Calculated properties

Q: What does r²SCAN+rVV10 give for a film of InAs(111)A on GeSb<sub>2</sub>Te<sub>4</sub>(0001)?
A: The work of separation is 0.40 J/m² and the shortest distance across is 3.17 Å.

Q: What does r²SCAN+rVV10 give for a film of Mn<sub>5</sub>Ge<sub>3</sub>(0001) on tetragonal ZrO<sub>2</sub>(101) (remark: this method failed a lab check: work of separation)?
A: The work of separation is 1.22 J/m².

Q: What does r²SCAN+rVV10 give for a film of Ca<sub>2</sub>Sn(100) on SnO<sub>2</sub>(100)?
A: The work of separation is 1.68 J/m², the shortest distance across is 2.17 Å and the interface dipole is -3.28 eV.

Q: What does r²SCAN+rVV10 give for a film of KF(100) on Ca<sub>2</sub>Ga<sub>2</sub>O<sub>5</sub>(110)?
A: The work of separation is 0.702 J/m², the shortest distance across is 1.89 Å and the interface dipole is -1.45 eV.

Q: What does r²SCAN+rVV10 give for a film of Cu(110) on CsAu(110) (remark: this method failed a lab check: work of separation)?
A: The work of separation is 1.37 J/m².

Task: estimate the r²SCAN+rVV10 result for a film of Mg<sub>2</sub>Si(111) on Rb<sub>2</sub>Te(111).
Answer: work of separation 0.294 J/m², shortest distance across 3.02 Å and interface dipole 1.82 eV

Q: What does r²SCAN+rVV10 give for a film of Mg(0001) on CuNbO<sub>3</sub>(021) (remark: this method failed a lab check: work of separation)?
A: The work of separation is 1.72 J/m².

Q: What does r²SCAN+rVV10 give for a film of Na<sub>2</sub>S(111) on hexagonal CdS(10-10)?
A: The work of separation is 0.51 J/m², the shortest distance across is 2.65 Å and the interface dipole is -2.57 eV.

Q: What does r²SCAN+rVV10 give for a film of KI(110) on As<sub>2</sub>Te<sub>3</sub>(001)?
A: The work of separation is 0.226 J/m², the shortest distance across is 3.31 Å and the interface dipole is -0.676 eV.

Q: What does r²SCAN+rVV10 give for Fm-3m ScSb(100) on I4/mmm Ba2ZrO4(001) (remark: this method failed a lab check: work of separation)?
A: The work of separation is 1.11 J/m².

Task: estimate the r²SCAN+rVV10 result for Pm-3m TiRu(110) on Imma BaAg2(112).
Answer: work of separation 2.22 J/m², shortest distance across 2.65 Å and contact potential 1.70 eV

Task: estimate the r²SCAN+rVV10 result for P6/mmm CoSn(0001) on P4/mbm Nb3Si2(110).
Answer: work of separation 4.58 J/m², shortest distance across 2.14 Å and contact potential 0.13 eV

Q: What does r²SCAN+rVV10 give for P213 CoSi(100) on Pnma BiF3(010) (remark: this method failed a lab check: work of separation)?
A: The work of separation is 0.828 J/m².

Task: estimate the r²SCAN+rVV10 result for a film of AlInP<sub>2</sub>(112) [zincblende (110)] on SrZn<sub>2</sub>As<sub>2</sub>(10-11).
Answer: work of separation 0.67 J/m², shortest distance across 2.36 Å and interface dipole 1.11 eV

Q: What does r²SCAN+rVV10 give for a film of RuAl(110) on CdGeAs<sub>2</sub>(101) (remark: this method failed a lab check: work of separation)?
A: The work of separation is 2.48 J/m².

Q: What does r²SCAN+rVV10 give for a film of CaGeN<sub>2</sub>(001) on ZnGeP<sub>2</sub>(100)?
A: The work of separation is 1.81 J/m², the shortest distance across is 1.66 Å and the interface dipole is -1.73 eV.

Task: estimate the r²SCAN+rVV10 result for F-43m CdS(110) on Pm-3m BaSnO3(110).
Answer: work of separation 1.32 J/m², shortest distance across 2.48 Å and interface dipole 0.386 eV

Task: estimate the r²SCAN+rVV10 result for a film of TiAlN<sub>2</sub>(001) [rock salt (100)] on Mg<sub>2</sub>Sn(111) (remark: this method failed a lab check: work of separation).
Answer: work of separation 1.01 J/m²

Task: estimate the r²SCAN+rVV10 result for a film of AlGaN<sub>2</sub>(100) [wurtzite (11-20)] on InPO<sub>4</sub>(011).
Answer: work of separation 1.73 J/m², shortest distance across 1.80 Å and interface dipole -1.38 eV

Q: What does r²SCAN+rVV10 give for a film of TaRu(110) on hexagonal BN(0001) (remark: this method failed a lab check: work of separation)?
A: The work of separation is 0.708 J/m².

Q: What does r²SCAN+rVV10 give for a film of Ti<sub>3</sub>Al(0001) on WC(11-20)?
A: The work of separation is 5.86 J/m², the shortest distance across is 2.21 Å and the contact potential is -0.446 eV.

Q: What does r²SCAN+rVV10 give for Pb(111) on top of Ca-terminated CaZrO<sub>3</sub>(010) (orthorhombic perovskite type) (remark: this method failed a lab check: a work of adhesion's change between two substrates)?
A: The work of separation is 0.590 J/m², the work of adhesion (at most twice the metal's surface energy) is 0.589 J/m² and the contact angle is 74.5 degrees.

Task: estimate the r²SCAN+rVV10 result for Ga(010) on top of Ga-terminated Ti<sub>2</sub>GaC(0001) (211 MAX type).
Answer: work of separation 2.17 J/m², work of adhesion (at most twice the metal's surface energy) 2.17 J/m², contact angle 50 degrees and spacing 2.30 Å

Task: estimate the r²SCAN+rVV10 result for a film of Ru(10-10) on Ba<sub>2</sub>PbO<sub>4</sub>(001) (remark: this method failed a lab check: work of separation).
Answer: work of separation 2.19 J/m²

Task: estimate the r²SCAN+rVV10 result for F-43m CuCl(110) on Pna21 CdP2(100), fit 3.
Answer: work of separation 0.748 J/m², shortest distance across 2.16 Å and interface dipole 0.501 eV

Q: What does r²SCAN+rVV10 give for Sn(100) on top of HfO<sub>2</sub>(001) (tetragonal zirconia structure) (remark: this method failed a lab check: a work of adhesion's change between two substrates)?
A: The work of separation is 0.40 J/m², the work of adhesion (at most twice the metal's surface energy) is 0.40 J/m² and the contact angle is 109 degrees.

Q: What does r²SCAN+rVV10 give for F-43m SiGe(110) on Pna21 MgSiN2(100)?
A: The work of separation is 1.96 J/m², the shortest distance across is 1.75 Å and the interface dipole is 1.49 eV.

Q: What does r²SCAN+rVV10 give for Fd-3m LiZn(111) on Pbcn AlTaO4(010) (remark: this method failed a lab check: work of separation)?
A: The work of separation is 1.10 J/m².

Task: estimate the r²SCAN+rVV10 result for a film of YAg(110) on As<sub>2</sub>Se<sub>3</sub>(010) (remark: this method failed a lab check: work of separation).
Answer: work of separation 3.00 J/m²

Q: What does r²SCAN+rVV10 give for Cu(111) on MgO(110) (rock salt structure) (remark: this method failed a lab check: a work of adhesion's change between two substrates)?
A: The work of separation is 1.76 J/m², the work of adhesion (at most twice the metal's surface energy) is 1.76 J/m² and the contact angle is 93 degrees.
In the lab, Cu on MgO shows a work of adhesion of 0.63 J/m² (liquid metal containing dissolved oxygen).

Task: estimate the r²SCAN+rVV10 result for a film of Zr<sub>9</sub>S<sub>2</sub>(001) on Li<sub>3</sub>Sb(100) (remark: this method failed a lab check: work of separation).
Answer: work of separation 1.93 J/m²

Task: estimate the r²SCAN+rVV10 result for a film of cubic ZrO<sub>2</sub>(111) on AlN(0001)A.
Answer: work of separation 3.11 J/m², shortest distance across 1.71 Å and interface dipole -1.20 eV